{"formula": "Zr5CdPb3", "sg": "P63/mcm", "xc": "DFT (r2SCAN)", "unit cell volume (Z = 2) [Å³]": 409.0}
{"formula": "body-centered cubic Mo", "xc": "revTPSS", "unit cell volume [Å³]": 31.07, "number of atoms in the cell": 2, "volume per atom [Å³]": 15.53}
{"formula": "tetragonal AlCu₆Ni", "sg": "P4/mmm", "xc": "EAM (force field)", "unit cell volume [Å³]": 98.73, "number of atoms in the cell": 8}
{"formula": "hexagonal B₂Ba₃O₆P₂Sr₃", "sg": "P6̄m2", "xc": "DFT (r2SCAN)", "unit cell volume [Å³]": 332.8, "number of formula units Z": 1}
{"formula": "BaW2O6", "sg": "C2/m", "xc": "HISS+SOC", "unit cell volume (18 atoms) [Å³]": 268.6}
{"formula": "orthorhombic MoTi", "sg": "Cmmm", "xc": "SevenNet-0 (machine-learned potential)", "unit cell volume (Z = 2) [Å³]": 64.22, "volume per atom [Å³]": 16.05}
{"formula": "L12 Co₃Ta", "sg": "Pm3̄m", "xc": "hybrid DFT (HSE06)", "unit cell volume (Z = 1) [Å³]": 46.18}
{"formula": "cobaltite (AsCoS)", "xc": "MS1", "unit cell volume (12 atoms) [Å³]": 172.2}
{"formula": "monoclinic GeK₄Se₂SnTe₂", "sg": "Pm", "xc": "DFT (LDA)", "unit cell volume [Å³]": 348.0, "number of formula units Z": 1}
{"formula": "trigonal Br₂F₆NpTl₃", "sg": "P3̄m1", "xc": "DFT (r2SCAN)", "unit cell volume [Å³]": 282.0, "number of formula units Z": 1}
{"formula": "tetragonal Ruddlesden-Popper Hf₂O₇Sr₃", "sg": "I4/mmm", "xc": "DFT (r2SCAN)", "unit cell volume [Å³]": 352.8, "number of formula units Z": 2}
{"formula": "Mg3ZnO4", "sg": "Pm-3m", "xc": "DFT-PBEsol", "unit cell volume (8 atoms) [Å³]": 75.67, "volume per atom [Å³]": 9.459}